PBE0@PBE gives Li$_{8}$I$_{7}$Cl (space group Fm$\bar{3}$m) a calculated VBM–CBM gap of 5.39 eV. SevenNet-l3i5 (machine-learned potential) gives YAuCu4 (space group F-43m) (+1.5% biaxial strain in the (001) plane) an energy difference ΔE with respect to the unstrained lattice of 2.924 meV atom⁻¹ and a mean in-plane normal stress in the tension-positive convention of 2.021 GPa. LDA gives Sn$_{2}$GeSi (space group P$\bar{4}$m2) (+3% uniaxial strain along [001], other dimensions held) an energy difference ΔE with respect to the unstrained lattice of 7.338 meV atom⁻¹ and a uniaxial stress (tension positive) of 2.904 GPa. In experiments on CdTe (F-43m), the band gap is 1.45 eV (bulk). HSE06 predicts that CdTe (space group P6422) has a calculated minimum direct band gap of 1.08 eV. r2SCAN+rVV10 gives Mn$_{4}$CBr$_{4}$ (space group I$\bar{4}$) a V/N of 24.0 Å^3/atom. r2SCAN predicts that Ba$_{3}$PBr$_{3}$ (space group Cmmm) has an E$_{f}$ of -2.12 eV/atom. r2SCAN+rVV10 predicts that TaBiAg$_{2}$O$_{6}$ (space group R$\bar{3}$) has a calculated minimum direct band gap of 0.76 eV. When unstrained Si (diamond, Fd-3m) is measured, the density is 2328 kg/m³ (298 K). When unstrained Si (δ, hP4, P63/mmc) is measured, a = 3.8, c = 6.28 Å (metastable, decompressed from β-Si). r2SCAN predicts that hexagonal diamond Si (-3% biaxial strain in the (10-10) plane) has a lattice parameter c of 6.146 Å, a ρ$_{calc}$ of 2.429 g/cm3, an average nearest-neighbor distance of 2.312 Å, a shortest Si–neighbor distance in the first coordination shell of 2.312 Å, a distance from Si to its farthest first-shell neighbor of 2.339 Å and a lattice strain Δd/d$_{0}$ of the (10$\bar{1}$0) planes of 1.464 %. RPBE against the same mixture gives Ir$_{3}$Si (space group I4/mcm) (compare: mixture) a RPBE reaction energy for formation from the competing phases of 16 meV atom⁻¹. r2SCAN gives PtGe$_{2}$ (space group Fm$\bar{3}$m) a logarithmic average phonon frequency ω$_{log}$ in r2SCAN of 8.6 meV, an intrinsic London penetration depth calculated with r²SCAN of 41 nm, a r2SCAN superconducting coherence length in the clean limit of 302 nm, a r2SCAN superconducting gap anisotropy on the Fermi surface of 30 % and a r2SCAN product λ⟨ω²⟩ of EPC constant and mean square phonon frequency of 114 meV². PET-MAD-S 1.6+D3(BJ) (machine-learned potential) gives B3 ZnO (+1.5% biaxial strain in the (001) plane) an energy difference ΔE with respect to the unstrained lattice of 1.515 meV atom⁻¹ and a mean in-plane normal stress in the tension-positive convention of 1.282 GPa. HSE06@PBE gives CaCN2 (space group R-3m) (at 5 GPa) a calculated minimum direct energy gap of 5.753 eV. r2SCAN predicts that BaPtGeH (space group P3m1) has a magnetic moment of 0.07 Bohr magnetons per atom. PBE force theorem gives ZnCo$_{6}$ (space group R$\bar{3}$) (transition: Curie) a paramagnetic Curie temperature θ$_{p}$ (force theorem) of 1347 K, a spin-wave bandwidth (magnetic force theorem) of 635 meV and a spin-wave stiffness constant (magnetic force theorem) of 580 meV Å². r2SCAN gives W$_{3}$P (space group Pm$\bar{3}$n) (no spin) a modulus of rigidity of 93 GPa and a Young's modulus of elasticity of 252 GPa. PBEsol gives LaCoC (space group P42/mmc) an E$_{f}$ of -0.17 eV/atom. PBEsol gives SnSi$_{3}$O$_{8}$ (space group Immm) (remark: doubtful: the cell and its end members may not have kept one structure) a mixing enthalpy with respect to P42/mnm SnO$_{2}$ and P42/mnm SiO$_{2}$ of 120 meV atom⁻¹. PBEsol gives MoPt (space group Pmma) a bulk modulus of 307 GPa. As measured, GaAgS2 (I-42d) has a formation enthalpy of -302.8 kJ/mol (298 K, EMF). r2SCAN predicts that chalcopyrite GaAgS$_{2}$ has an E$_{f}$ of -0.63 eV/atom. r2SCAN+rVV10 predicts that orthorhombic Ba(NO2)Cl (space group Pmmn, No. 59) has a ρ$_{calc}$ of 3.90 g/cm3, an energy relative to the most stable decomposition products of 112 meV atom⁻¹ and a cohesion energy of 4.53 eV/atom. PBE gives NbHfLuO$_{6}$ (space group Pc) a ρ$_{calc}$ of 8.33 g/cm3, an energy relative to the most stable decomposition products of 36 meV atom⁻¹ and a cohesion energy of 7.23 eV/atom. r2SCAN+rVV10 predicts that CeCs$_{2}$Cl$_{6}$ (space group Fm$\bar{3}$m) has a ρ$_{calc}$ of 3.55 g/cm3, an energy relative to the most stable decomposition products of 8 meV atom⁻¹ and a cohesion energy of 3.95 eV/atom. linear response in PBEsol gives orthorhombic Sr2LaNi (space group Cmcm, No. 63) an electron-phonon coupling parameter λ$_{el}$-ph of 0.42. As measured, CoTe (P63/mmc) has a density of 8.77 g/cm³ (B8) and a = 3.886, c = 5.36 Å (NiAs type). PBEsol predicts that CoTe (space group P63/mmc) has a ρ$_{calc}$ of 9.265 g/cm3, an average nearest-neighbor distance of 2.577 Å, a unit-cell edge length a of 3.852 Å, a lattice parameter c of 5.202 Å and an average distance from the Co site to its 8 nearest neighbors of 2.583 Å.